Calculations on amorphous ITZO (Zn:In:Sn = 63:26:11) with r²SCAN+rVV10 (remark: a learned potential made the glass) yield a vibrational entropy at 300 K of 2.77 k_B per atom and a zero-point energy of 59.0 meV/atom.
Calculations on NiThSiH [P3m1, no. 156] with r²SCAN yield an energy above hull of 0.0 meV/atom, a cohesive energy of 5.17 eV/atom, a states at Fermi level of 0.42 per eV per atom, an unenhanced Sommerfeld coefficient of 3.96 mJ/(mol K²), a density of 8.82 g/cm³ and a formation energy with spin-orbit coupling of -0.774 eV/atom.
Calculations on CuEuSb [P6₃/mmc, no. 194] with r²SCAN yield an energy above hull of 0.0 meV/atom, a cohesive energy of 3.71 eV/atom, a states at Fermi level of 0.26 per eV per atom, an unenhanced Sommerfeld coefficient of 1.86 mJ/(mol K²), a density of 7.57 g/cm³ and a formation energy with spin-orbit coupling of -0.838 eV/atom.
Calculations on Al₅Cu₄Sr₂ [Fmmm, no. 69] with r²SCAN yield an energy above hull of 91 meV/atom, a cohesive energy of 3.62 eV/atom, a states at Fermi level of 0.35 per eV per atom, an unenhanced Sommerfeld coefficient of 9.1 mJ/(mol K²) and a density of 4.48 g/cm³.
With r²SCAN, we obtain for AlCr₃V₄ [P4/mmm, no. 123] an energy above hull of 96 meV/atom, a cohesive energy of 4.14 eV/atom, a states at Fermi level of 0.79 per eV per atom, an unenhanced Sommerfeld coefficient of 14.88 mJ/(mol K²) and a density of 6.16 g/cm³.
With r²SCAN, we obtain for YNiPd [Imma] an energy above hull of 92 meV/atom, a cohesive energy of 4.88 eV/atom, a states at Fermi level of 0.46 per eV per atom, an unenhanced Sommerfeld coefficient of 3.27 mJ/(mol K²) and a density of 8.32 g/cm³.
Calculations on Co4Ni4Rh [I4/mmm] with r²SCAN yield an energy above hull of 28 meV/atom, a cohesive energy of 4.77 eV/atom, a states at Fermi level of 0.95 per eV per atom, an unenhanced Sommerfeld coefficient of 20.07 mJ/(mol K²) and a density of 9.57 g/cm³.
With r²SCAN, we obtain for Ag3Au12Al [P4/mmm] an energy above hull of 19 meV/atom, a cohesive energy of 3.42 eV/atom, a states at Fermi level of 0.29 per eV per atom, an unenhanced Sommerfeld coefficient of 11.0 mJ/(mol K²), a density of 16.33 g/cm³ and a formation energy with spin-orbit coupling of -0.094 eV/atom.
Calculations on Nb₂LaN₄ [Cmcm, no. 63] with r²SCAN yield an energy above hull of 0.0 meV/atom, a cohesive energy of 6.51 eV/atom, a states at Fermi level of 0.19 per eV per atom, an unenhanced Sommerfeld coefficient of 3.22 mJ/(mol K²) and a density of 7.23 g/cm³.
Calculations on La2Y2S3 [C2/m] with r²SCAN+rVV10 yield an energy above hull of 47 meV/atom, a cohesive energy of 5.79 eV/atom, a states at Fermi level of 0.54 per eV per atom, an unenhanced Sommerfeld coefficient of 8.96 mJ/(mol K²) and a density of 5.06 g/cm³.
Calculations on Zn₄La₃Si₂ [C2/m, no. 12] with r²SCAN yield an energy above hull of 21 meV/atom, a cohesive energy of 3.60 eV/atom, a states at Fermi level of 0.62 per eV per atom, an unenhanced Sommerfeld coefficient of 13.23 mJ/(mol K²) and a density of 5.92 g/cm³.
With PBEsol+DMFT, we obtain for Mo₂WO₈ [P-3m1, no. 164] an electronic heat capacity coefficient γ of 7.73 mJ/(mol K²).